Calculated properties

Within r2SCAN with spin–orbit coupling, mobile holes (h⁺) in AgBiP₂S₆ (P1̄, No. 2) (remark: The undoped crystal's own electrons and holes change the coefficient by 10 μV/K or more up to 10¹⁸ per cm³ at 900 K, and the second set's often at heavier doping and lower temperature too. Those values hang on the gap, and on giving electrons and holes the same relaxation time. r2SCAN usually makes a gap too narrow. HSE06 gives these bands a gap of 1.56 eV) is found to have a Seebeck coefficient at room temperature and a carrier concentration of 1e+18 cm⁻³ of 620 μV/K, a Seebeck coefficient at room temperature and a carrier concentration of 1e+19 cm⁻³ of 422 μV/K, a Seebeck coefficient at room temperature and a carrier concentration of 1e+20 cm⁻³ of 224 μV/K and a Seebeck coefficient at room temperature and a carrier concentration of 1e+21 cm⁻³ of 53 μV/K.
Mobile holes (h⁺) in NaPTeO₅ (P1̄, No. 2) was studied in r2SCAN with spin–orbit coupling, where its Seebeck coefficient at room temperature and a carrier concentration of 1e+18 cm⁻³ equals 651 μV/K, its Seebeck coefficient at room temperature and a carrier concentration of 1e+19 cm⁻³ equals 454 μV/K, its Seebeck coefficient at room temperature and a carrier concentration of 1e+20 cm⁻³ equals 260 μV/K and its Seebeck coefficient at room temperature and a carrier concentration of 1e+21 cm⁻³ equals 89 μV/K.
Conduction electrons in Sr₇W₄O₁₉ (C2/m, No. 12) was studied in r2SCAN with spin–orbit coupling, where its Seebeck coefficient at room temperature and a carrier concentration of 1e+18 cm⁻³ equals -660 μV/K, its Seebeck coefficient at room temperature and a carrier concentration of 1e+19 cm⁻³ equals -461 μV/K, its Seebeck coefficient at room temperature and a carrier concentration of 1e+20 cm⁻³ equals -263 μV/K and its Seebeck coefficient at room temperature and a carrier concentration of 1e+21 cm⁻³ equals -75 μV/K.
Mobile holes (h⁺) in La₃RhO₆ (R3̄, No. 148) was studied in r2SCAN with spin–orbit coupling (remark: The undoped crystal's own electrons and holes change the coefficient by 10 μV/K or more up to 10¹⁸ per cm³ at 900 K, and the second set's often at heavier doping and lower temperature too. Those values hang on the gap, and on giving electrons and holes the same relaxation time. r2SCAN usually makes a gap too narrow. HSE06 gives these bands a gap of 3.23 eV; The holes are so heavy that they may hop rather than move in bands, which the calculation assumes), where its Seebeck coefficient at room temperature and a carrier concentration of 1e+18 cm⁻³ equals 753 μV/K, its Seebeck coefficient at room temperature and a carrier concentration of 1e+19 cm⁻³ equals 555 μV/K, its Seebeck coefficient at room temperature and a carrier concentration of 1e+20 cm⁻³ equals 356 μV/K and its Seebeck coefficient at room temperature and a carrier concentration of 1e+21 cm⁻³ equals 150 μV/K.
Mobile holes (h⁺) in Ba₃SeS₂ (Immm, No. 71) was studied in HSE06 with spin–orbit coupling, where its Seebeck coefficient at room temperature and a carrier concentration of 1e+18 cm⁻³ equals 571 μV/K, its Seebeck coefficient at room temperature and a carrier concentration of 1e+19 cm⁻³ equals 377 μV/K, its Seebeck coefficient at room temperature and a carrier concentration of 1e+20 cm⁻³ equals 209 μV/K and its Seebeck coefficient at room temperature and a carrier concentration of 1e+21 cm⁻³ equals 91 μV/K.
Within r2SCAN with spin–orbit coupling, holes in Sr3Sn2O7 (I4/mmm) is found to have a Seebeck coefficient at room temperature and a carrier concentration of 1e+18 cm⁻³ of 626 μV/K, a Seebeck coefficient at room temperature and a carrier concentration of 1e+19 cm⁻³ of 428 μV/K, a Seebeck coefficient at room temperature and a carrier concentration of 1e+20 cm⁻³ of 234 μV/K and a Seebeck coefficient at room temperature and a carrier concentration of 1e+21 cm⁻³ of 87 μV/K.
Mobile holes (h⁺) in Tl₂TiO₃ (Pnma, No. 62) was studied in r2SCAN with spin–orbit coupling, where its Seebeck coefficient at room temperature and a carrier concentration of 1e+18 cm⁻³ equals 742 μV/K, its Seebeck coefficient at room temperature and a carrier concentration of 1e+19 cm⁻³ equals 544 μV/K, its Seebeck coefficient at room temperature and a carrier concentration of 1e+20 cm⁻³ equals 344 μV/K and its Seebeck coefficient at room temperature and a carrier concentration of 1e+21 cm⁻³ equals 136 μV/K.
Conduction electrons in CaHfSiO₅ (C2/c, No. 15) was studied in r2SCAN with spin–orbit coupling, where its Seebeck coefficient at room temperature and a carrier concentration of 1e+18 cm⁻³ equals -488 μV/K, its Seebeck coefficient at room temperature and a carrier concentration of 1e+19 cm⁻³ equals -293 μV/K, its Seebeck coefficient at room temperature and a carrier concentration of 1e+20 cm⁻³ equals -126 μV/K and its Seebeck coefficient at room temperature and a carrier concentration of 1e+21 cm⁻³ equals -44 μV/K.